Computed values

* CaZnOS (space group P3m1, trigonal): r2SCAN unit cell volume (Z = 1) 69.00 Å³, volume per atom 17.25 Å³